| compound | space group | case | theory | remark | result |
|---|---|---|---|---|---|
| RbDyMo2O8 | P-3m1 | - | r2SCAN | - | hole effective mass in the ab plane 3.6 m₀; hole mass parallel to the c-axis 4.8 m₀ |
| KV3O7 | Pmmn | - | r2SCAN | - | atomic volume 14.5 Å³ per atom |
| TaW3Mo4 | Pmmm | -1.5% biaxial strain in the (100) plane | PBEsol | - | lowest zone-centre optic mode frequency (negative when imaginary) 101.5 cm^-1 |
| β-germanium disulfide | P2_1/c | Al substituting for Ge, lattice site 4e (0.17, 0.69, 0.78), growth environment where the defect forms most readily | r²SCAN+rVV10 with HSE06 band edges | - | energy of defect formation with the Fermi level at the gap centre 0.40 eV |
| BaSr2CaTe4 | P2/m | at a temperature of 600 K | r²SCAN+rVV10 | - | median MFP of heat-carrying phonons 14 nm; thermal-conductivity-weighted median phonon group velocity 1.7 km s⁻¹; median relaxation time of heat-carrying phonons 7.2 ps |
| ScNiRhPd | Pmmm | - | r2SCAN | - | Im ε_inter at ħω = 0.5 eV 26; Im ε_inter at ħω = 0.75 eV 41; Im ε_inter at ħω = 1 eV 36; Im ε_inter at ħω = 1.25 eV 21; Im ε_inter at ħω = 1.5 eV 21; Im ε_inter at ħω = 2 eV 21 |
| Mg3Pd2Hg3 | P-62m | - | r2SCAN | - | D(EF) with spin-orbit interaction 0.24 per eV per atom |
| Ca2AsP | P3m1 | - | r²SCAN+rVV10 shifted to the HSE06 gap | - | refractive index n (λ → ∞) 2.98; electronic dielectric constant 8.89; RI at 589 nm 3.90; long-wavelength refractive-index anisotropy 1.240; refractive-index anisotropy at 589 nm 2.745; lowest photon energy with direct absorption coefficient α_dir ≥ 1 μm⁻¹ 2.21 eV |
| C9H20LiN3O2S | P-1 | - | HSE06 | - | computed minimum direct band gap 5.23 eV; computed band gap with SOC 5.20 eV |
| In2GaSn3 | C2/m | - | r2SCAN | - | number of 5s electrons per indium atom in filled states 1.3; indium 5s band centre (filled states only, Fermi level at zero) -5.02 eV; number of 5p electrons per indium atom in filled states 1.8; indium 5p band centre (filled states only, Fermi level at zero) -3.54 eV; number of 4s electrons per gallium atom in filled states 1.2; gallium 4s band centre (filled states only, Fermi level at zero) -6.20 eV |
| amorphous Ge70Zr30 oxide | - | - | r²SCAN+rVV10 | a learned potential made the glass | clamped-ion relative permittivity 3.33; static dielectric constant (electronic + ionic) 10.1 |
| Y5In2Ga2 | Cmce | - | r2SCAN | - | computed Eg 0.00 eV |
| NaAgBe2F6 | C2/c | - | r²SCAN shifted to the HSE06 gap | - | lowest photon energy with direct absorption coefficient α_dir ≥ 1 μm⁻¹ 6.79 eV; computed excess of the optical onset over the energy gap 1.47 eV; lowest photon energy with direct absorption coefficient α_dir ≥ 10 μm⁻¹ 8.77 eV; linear absorption coefficient (direct transitions, 589 nm) 0.00 per μm; limiting efficiency of a 0.5-micrometre-thick solar cell based on the direct absorption spectrum 0.0 % |
| 2H-barium nickelate | P6_3/mmc | - | LDA | doubtful | average high-frequency dielectric constant 6.205; n_avg (long-wavelength limit, mean over directions) 2.491 |
| Na(O2)2 | P4/mbm | - | r²SCAN shifted to the HSE06 gap | - | computed excess of the optical onset over the energy gap 0.06 eV; lowest photon energy with direct absorption coefficient α_dir ≥ 10 μm⁻¹ 1.49 eV; limiting efficiency of a 0.5-micrometre-thick solar cell based on the direct absorption spectrum 30.6 % |
| Ba3Ag2 | I4/mmm | - | r²SCAN+rVV10 | - | Ba–Ag nearest-neighbor distance 3.46 Å |
| Ba2GaSbS5 | Pnma | (011) surface, top layer BaS, then SbS2 | r²SCAN+rVV10 | - | surface energy 0.38 J/m² |
| CaPb2PuO6 | P2_1/c | - | r2SCAN | - | E above hull 58 meV atom⁻¹; E_coh 5.06 eV/atom; volumetric mass density 8.37 g cm⁻³; heat of formation with spin-orbit effects included -2.252 eV/atom |
| Li8Sr3Ca3CuP3N12 | P21 | - | HSE06 | - | computed band gap with SOC 3.29 eV; volumetric mass density 3.46 g cm⁻³; formation energy with respect to competing phases 28 meV atom⁻¹ |
| EuSi2 on Ge(111) | - | - | r²SCAN with HSE06 band edges | - | n-type barrier height 0.68 eV; p-type barrier height -0.03 eV |
| La3IrPt | C2/m | - | r2SCAN | - | formation energy -0.89 eV/atom |
| Y2MgRuC | P4/mmm | - | r2SCAN | - | reflectance (λ = 450 nm) 51 %; reflectance (λ = 550 nm) 50 %; reflectance (λ = 633 nm) 54 %; reflectance (λ = 650 nm) 54 % |
| SrCaZr2O6 | Cmmm | electrons | HSE06 with spin–orbit coupling | - | maximum PF/τ at 300 K 8.1 ×10¹⁰ W/(m K² s); maximum PF/τ at 600 K 23 ×10¹⁰ W/(m K² s); maximum PF/τ at 900 K 44 ×10¹⁰ W/(m K² s) |
| La2IrPt3Sb4 | P-4m2 | 121Sb Mössbauer spectrum | r2SCAN | - | average isomer shift relative to InSb 1.03 mm/s |
| Pm-3m NdHg(100)/P4/nmm SnO(001) interface | - | - | r²SCAN+rVV10 | - | d_min (film–substrate) 3.41 Å; interfacial dipole -0.66 eV |
| MoTa3 | Immm | P = 8 GPa | HSE06 | - | mean density of states in a window of roughly ±0.2 eV centred on EF 0.715 states/eV per atom; avg. Fermi velocity vF 5.513 10⁵ m/s |
| Sr3Ge2O7 | I4/mmm | - | GW (G₀W₀@r²SCAN) | - | computed Eg 4.01 eV |
| Heusler DyAu2In | - | - | r2SCAN | - | number of 5d electrons per dysprosium atom in filled states 2.3; dysprosium 5d band centre (filled states only, Fermi level at zero) -3.03 eV; number of 5d electrons per gold atom in filled states 9.6; gold 5d band centre (filled states only, Fermi level at zero) -4.87 eV; number of 5s electrons per indium atom in filled states 1.3; indium 5s band centre (filled states only, Fermi level at zero) -5.95 eV |
| Mg3Sc4S8 | C2/m | - | r2SCAN | - | Im ε_inter at ħω = 3 eV 0.60; Im ε_inter at ħω = 5 eV 6.8 |
| Mg3In5 | I4/mmm | - | r2SCAN | - | ⟨V_Bader⟩(Mg) 8.5 Å^3; ⟨V_Bader⟩(In) 32.5 Å^3 |
| Rb2LaReN4 | I-4 | - | r2SCAN | - | hole effective mass in the ab plane 2.2 m₀; hole mass parallel to the c-axis 5.5 m₀ |
| Ni3InGe2 | P6/mmm | - | r2SCAN | - | real dielectric function ε1(633 nm) -6.8; imaginary part of the dielectric function at 633 nm 16 |